Na3U2VSe6 (space group C2/m) by r²SCAN => average Bader volume per Na atom 9.7 Å³, average Bader volume per U atom 21.5 Å³, average Bader volume per V atom 13.1 Å³, average Bader volume per Se atom 36.0 Å³
α-alumina (space group R-3c), aluminum-site lanthanum next to aluminum-site zinc (LaAl–ZnAl) by PBE0 (remark: the host may rearrange around La_Al–Zn_Al(+2)) => binding energy of the complex (La_Al (q = +1) + Zn_Al (q = +1) ⇌ (La_Al-Zn_Al) (q = +2), > 0 is attractive) 0.54 eV